orthorhombic ZrNb2Mo2 (Cmcm); DFT (r2SCAN); wavelength of the reflectance dip: 390 nm; reflectivity at the dip wavelength: 52 %
rhombohedral LuCuO2 (R-3m); TPSS; theoretical E_g: 2.3 eV
trigonal AgNiGaF6 (P-31c), absolute temperature 600 K; r2SCAN+U; median group velocity of heat-carrying phonons along the direction of lowest thermal conductivity: 1.2 km/s; median lifetime of heat-carrying phonons along the direction of lowest thermal conductivity: 2.0 ps
Ba2Pt4InSn (P-3m1), 119Sn Mössbauer spectrum; DFT (r2SCAN); isomer shift (IS) at the Sn site relative to CaSnO3 or SnO2: 1.47 mm/s; QS(Sn): -1.16 mm/s; zz component of the Sn electric-field-gradient tensor in its principal axis system: 14.0 ×10²¹ V/m²; EFG asymmetry (Sn): 0.00
monoclinic Sr5Ge5Si2 (C2/m); DFT (r2SCAN); DOS(E_F): 0.31 per eV per atom
tetragonal YRu2RhC (P4/mmm); DFT (r2SCAN); CIE 1976 lightness: 76; a* (CIELAB colour): -2; b* value: 0.00; C* (CIELAB color): 2
LaMg4Ni2 (Cmmm); DFT (r2SCAN); La-5d N(E_F) per eV per La atom: 0.93; La-4f N(E_F) per eV per La atom: 0.082; Ni-3d N(E_F) per eV per Ni atom: 0.54
tetragonal Mg2Co5GeB2 (P4/mbm); DFT (r2SCAN); DOS(E_F): 0.26 per eV per atom